First-principles data

A neutral lithium interstitial (Liᵢ) in orthorhombic ordered In₀.₇₅Al₀.₂₅N (Pmm2) (32-atom supercell, elemental reference states) was studied in LDA (remark: doubtful: it includes the strain energy of another functional's geometry), where its ΔEf equals -0.47 eV.
A neutral Na vacancy (site 1 of 2) in Na2MnSnSe4 (P-4) (32-atom cell, from the pure elements) was studied in HSE06 (remark: doubtful: it includes the strain energy of another functional's geometry), where its ΔEf equals 3.20 eV.
A neutral sulfur-site vacancy (V_S) in trigonal FrAg₃S₂ (P3̄m1) (36-atom supercell, elemental reference states) was studied in HSE06 (remark: doubtful: it includes the strain energy of another functional's geometry), where its ΔEf equals 2.19 eV.
A neutral zinc-site vacancy (V_Zn) (site 2 of 6) in monoclinic ordered ZnSe₀.₁₂₅Te₀.₈₇₅ (Cm) (32-atom supercell, elemental reference states) was studied in r2SCAN (remark: doubtful), where its ΔEf equals 2.53 eV.
A neutral sulfur-site vacancy (V_S) in triclinic Li₂Mo₃S₄ (P1̄) (S-rich chemical potentials) was studied in r2SCAN, where its ΔEf equals 3.67 eV.
Within r2SCAN, neutral antisite germanium on the tellurium sublattice (Ge_Te) in monoclinic Ba₄GeTeI₂ (P2/m) (32-atom supercell, elemental reference states) is found to have a ΔEf of 3.51 eV.
Within r2SCAN, a neutral platinum-site vacancy (V_Pt) in monoclinic SrPtIn₄ (P2₁/m) (24-atom supercell, elemental reference states) (remark: doubtful: it includes the strain energy of another functional's geometry) is found to have a ΔEf of 2.13 eV.
Within r2SCAN, a neutral zinc-site vacancy (V_Zn) in cubic Y₆Zn₂₃ (Fm3̄m) (32f position, fractional coordinates 0.12, 0.12, 0.12, zinc-rich environment) is found to have a ΔEf of 0.76 eV.
A neutral Nb vacancy in Nb2Al (P42/mnm) (site 8j at 0.18 0.18 0.25, Nb-rich) was studied in r2SCAN, where its ΔEf equals 2.89 eV.
A neutral nitrogen-site vacancy (V_N) in tetragonal Zr₆C₂N (P4₂/mnm) (N-rich chemical potentials) was studied in r2SCAN, where its ΔEf equals 4.77 eV.
A neutral ruthenium-site vacancy (V_Ru) in tetragonal SrRuZnP (P4/nmm) (32-atom supercell, elemental reference states) was studied in PBEsol, where its ΔEf equals 2.02 eV.
Neutral antisite magnesium on the zinc sublattice (Mg_Zn) (site 1 of 3) in rhombohedral Mg₃CdZn₃O₇ (R3m) (42-atom supercell, elemental reference states) was studied in GAM (remark: doubtful: it includes the strain energy of another functional's geometry), where its ΔEf equals -1.89 eV.
A neutral silver-site vacancy (V_Ag) in monoclinic KAg₃Te₂ (C2/m) (Ag-rich chemical potentials) was studied in r²SCAN+rVV10, where its ΔEf equals 0.33 eV.
Within r2SCAN, a neutral aluminum-site vacancy (V_Al) in orthorhombic Zr₃AlN (Cmcm) (Al-rich chemical potentials) is found to have a ΔEf of 2.96 eV.
Within HSE06, a neutral Si-on-C antisite (site 2 of 8) in TaSi7C8 (Cm) (32-atom cell, from the pure elements) (remark: doubtful: it includes the strain energy of another functional's geometry) is found to have a ΔEf of 3.97 eV.
A neutral Ca-on-In antisite in Ca5InSi2 (Fmmm) (32-atom cell, from the pure elements) was studied in PET-OMat-S (machine-learned potential), where its ΔEf equals 2.30 eV.
Within r2SCAN, a neutral nitrogen-site vacancy (V_N) in orthorhombic Mg₂PN₃ (Cmc2₁) (under N-rich growth conditions, 4a site at x = 0, y = 0.39, z = 0.12) is found to have a ΔEf of 4.44 eV.
Within HSE06, neutral antisite silicon on the tin sublattice (Si_Sn) (site 5 of 6) in monoclinic Sn₆GeSi₅ (Pm) (24-atom supercell, elemental reference states) (remark: doubtful: it includes the strain energy of another functional's geometry) is found to have a ΔEf of 0.06 eV.
Within PET-OMat-S (machine-learned potential), a neutral Sn vacancy (next to 3 Si and 1 Sn) in Sn2Ge2Si3 (Cm) (42-atom cell, from the pure elements) (remark: doubtful: a label or description may not fit the structure that was computed) is found to have a ΔEf of 0.68 eV.
A neutral tantalum-site vacancy (V_Ta) in tetragonal TaMo₄ (I4/mmm) (Ta-rich environment, 25 atoms per supercell) was studied in HSE06 (remark: doubtful: it includes the strain energy of another functional's geometry), where its ΔEf equals 5.50 eV.
A neutral oxygen-site vacancy (V_O) in rhombohedral SrRuO₃ (R3̄c) (30-atom supercell, elemental reference states) was studied in MACE-MPA-0 (machine-learned potential), where its ΔEf equals 3.47 eV.
Within HSE06, a neutral boron interstitial (Bᵢ) in trigonal Sc₂HfIr₂ (P3̄m1) (45-atom supercell, elemental reference states) (remark: doubtful: it includes the strain energy of another functional's geometry) is found to have a ΔEf of 1.02 eV.
Within r²SCAN+rVV10, a neutral calcium-site vacancy (V_Ca) in orthorhombic SrCaMgAs₂ (Cmc2₁) (Ca-rich chemical potentials) is found to have a ΔEf of 4.00 eV.
A neutral Rb vacancy in FrRbSb3 (Fmmm) (30-atom cell, from the pure elements) was studied in r2SCAN, where its ΔEf equals 2.22 eV.